Calculated properties

compound	space group	case	functional	remark	ΔH_f (E_F = E_VBM + E_g/2) [eV]
InGeS3	P-31m	Cl on S's site, in the growth that favours it most	r2SCAN+rVV10 with HSE06 band edges	further charges may be stable	0.54
silver tetrachloroaurate (AgAuCl₄)	C2/c, #15	O on the Cl site (O(Cl)), 8f position, fractional coordinates 0.12, 0.02, 0.41, with the compound's decomposition products as reservoirs	r2SCAN+rVV10 with HSE06 band edges	-	1.86
palladium tetrafluoride (PdF₄)	Fdd2, #43	O on the F site (O(F)), 16b position, fractional coordinates 0.11, 0.09, 0.26, equilibrated with the material's decomposition products	r2SCAN with HSE06 band edges	-	2.29
BeSeO₃·H₂O	P2₁2₁2₁, #19	Li on the Be site (Li(Be)), under the most favorable growth conditions for the defect	r2SCAN with HSE06 band edges	-	0.10
chalcopyrite cadmium germanium arsenide	-	Pm on the Cd site (Pm(Cd)), under the most favorable growth conditions for the defect	r2SCAN+rVV10 with HSE06 band edges	-	1.92
HgBeSe2	I-42d	Al on Be's site, in the growth that favours it most	r2SCAN with HSE06 band edges	-	-0.06
ordered MgTe₀.₇₅S₀.₂₅	Pmn2₁, #31	F on the Te site (F(Te)), Wyckoff position 2a at (0, 0.16, 0.61), chemical potentials most favourable to the defect	r2SCAN+rVV10 with HSE06 band edges	-	1.44
ordered Mg₀.₂₅Hg₀.₇₅S	P4̄3m, #215	interstitial H atom (Hᵢ), under the most favorable growth conditions for the defect	r2SCAN+rVV10 with HSE06 band edges	-	0.63